Computed values

[r2SCAN + spin-orbit coupling] tetragonal KMgSb [P4/nmm, #129], holes: S (600 K, doping 1e+18 cm⁻³) = 589 μV/K, S (600 K, doping 1e+19 cm⁻³) = 392 μV/K, S (600 K, doping 1e+20 cm⁻³) = 204 μV/K, S (600 K, doping 1e+21 cm⁻³) = 76 μV/K
[r²SCAN] orthorhombic SrCa2Pt2 [Cmc2_1, #36]: imaginary part of the dielectric constant due to interband transitions at 3 eV = 7.0, imaginary part of the dielectric constant due to interband transitions at 5 eV = 4.5
[r²SCAN] tetragonal Sc4Ga2O [I4/mmm, #139]: Ga-site V_zz = -2.37 ×10²¹ V/m², electric field gradient asymmetry η at the gallium nucleus = 0.00, unsigned quadrupole coupling constant (QCC) of Ga = 9.79 MHz, highest Ga NQR frequency = 4.89 MHz, O-site V_zz = 3.71 ×10²¹ V/m², electric field gradient asymmetry η at the oxygen nucleus = 0.00
[r2SCAN shifted to the HSE06 gap] orthorhombic TlAg3S2 [Pbcn, #60]: calculated excess of the optical onset over the energy gap = 0.13 eV, direct optical absorption onset E_onset at 10 μm⁻¹ = 2.29 eV, direct-transition absorption coefficient α(589 nm) = 5.0 per μm, ideal solar cell efficiency for a 0.5 μm thick absorber with direct absorption only = 26.6 %
[r²SCAN] orthorhombic TiAl5 [Cmmm, #65]: R(450 nm) = 66 %, R(550 nm) = 64 %, R(633 nm) = 62 %, R(650 nm) = 63 %
[r²SCAN] K4Ag3O6 [C2/m]: net spin moment = 0.00 Bohr magnetons per atom
[r2SCAN with HSE06 band edges] orthorhombic Cu2MgSiSe4 [Pmn2_1, #31], Cu vacancy, in the growth that favours it most: defect formation energy with E_F halfway between the VBM and CBM = -0.02 eV
[HSE06] amorphous hafnium-silicon-oxygen (16.7 at.% Hf, 16.7 at.% Si and 66.7 at.% O), Si antisite on the Hf site, mean over sites (remark: this method missed its lab check; a learned potential made the glass): vertical transition level (-2 → -1) relative to the valence band maximum = 1.91 eV, vertical trap depth below the conduction band edge for q = -2 → -1 = 4.03 eV